Calculated properties

r²SCAN run on MgLu₂SiO₆ (R3̄) (remark: without LO-TO splitting) finished: highest zone-center phonon frequency = 782 cm-1
r²SCAN+rVV10 run on Ba₄P₂S (Fd3̄m) (remark: without LO-TO splitting) finished: highest zone-center phonon frequency = 245 cm-1
vdW-DF2 run on Mg₃GaO (Pm3̄m) (remark: without LO-TO splitting) finished: highest zone-center phonon frequency = 348 cm-1
LDA run on ordered Sn₀.₅Ge₀.₅ (C2/m), at 8 GPa (remark: without LO-TO splitting) finished: highest zone-center phonon frequency = 309 cm-1
SevenNet-l3i5 (machine-learned potential) run on CrZnSn₂O₆ (R3) (remark: without LO-TO splitting) finished: highest zone-center phonon frequency = 543 cm-1
GGA-PBEsol run on CoNi₂Cu (P4/mmm) (remark: without LO-TO splitting) finished: highest zone-center phonon frequency = 300 cm-1
MACE-MPA-0 (machine-learned potential) run on YAgNi (Imma) (remark: without LO-TO splitting) finished: highest zone-center phonon frequency = 207 cm-1
r²SCAN run on ScNbCo₂Sb₂ (Pmn2₁) (remark: without LO-TO splitting) finished: highest zone-center phonon frequency = 290 cm-1
r²SCAN run on SrZnO2 (Pna21) (remark: without LO-TO splitting) finished: highest zone-center phonon frequency = 573 cm-1
SevenNet-l3i5 (machine-learned potential) run on ZnPbSeTe (P3m1) (remark: without LO-TO splitting) finished: highest zone-center phonon frequency = 180 cm-1
PET-OMat-S (machine-learned potential) run on MgPtPd₂ (P4/mmm) (remark: without LO-TO splitting) finished: highest zone-center phonon frequency = 256 cm-1
r²SCAN+U run on PdCrSbO6 (P42nm) (remark: without LO-TO splitting) finished: highest zone-center phonon frequency = 764 cm-1
r²SCAN run on SrSiF₆ (strontium fluorosilicate) (R3̄m) (remark: has imaginary modes; without LO-TO splitting) finished: highest zone-center phonon frequency = 727 cm-1
HSE run on InLaYAl (F-43m) (remark: without LO-TO splitting) finished: highest zone-center phonon frequency = 212 cm-1
r²SCAN+rVV10 run on ordered GeSe₀.₅S₀.₅ (P2₁/m) (remark: without LO-TO splitting) finished: highest zone-center phonon frequency = 313 cm-1
r²SCAN run on ordered KBr₀.₅I₀.₅ (P4/mmm) (remark: without LO-TO splitting) finished: highest zone-center phonon frequency = 136 cm-1
r²SCAN run on Zr₄O₅N₂ (I4cm) (remark: without LO-TO splitting) finished: highest zone-center phonon frequency = 762 cm-1
GGA-PBEsol run on ordered W₃Ge₀.₅Si₀.₅ (Pm3̄) (remark: without LO-TO splitting) finished: highest zone-center phonon frequency = 309 cm-1
rVV10 run on ordered In₀.₇₅Ga₀.₂₅Te₀.₅Se₀.₅ (Pm) (remark: without LO-TO splitting) finished: highest zone-center phonon frequency = 228 cm-1
HSE06+D3 run on tetragonal CHN, at 2 GPa (remark: without LO-TO splitting) finished: highest zone-center phonon frequency = 3197 cm-1
r²SCAN run on Tl₂SnPbBr₆ (R3) (remark: without LO-TO splitting) finished: highest zone-center phonon frequency = 153 cm-1
r²SCAN+U run on double perovskite Ba₂MnMoO₆ (Fm3̄m) (remark: without LO-TO splitting) finished: highest zone-center phonon frequency = 775 cm-1
r²SCAN run on Ti₇W₆O₃₀ (P3) (remark: without LO-TO splitting) finished: highest zone-center phonon frequency = 985 cm-1
r²SCAN+D4 run on RbClF2 (R-3m) (remark: without LO-TO splitting) finished: highest zone-center phonon frequency = 458 cm-1